{"formula": "HfNb2Mn", "sg": "Immm", "xc": "r²SCAN", "total magnetic moment [μB per formula unit]": 0.00}
{"formula": "KNaMnO2", "sg": "C2/m", "xc": "r2SCAN+U", "total magnetic moment [μB per formula unit]": 0.00}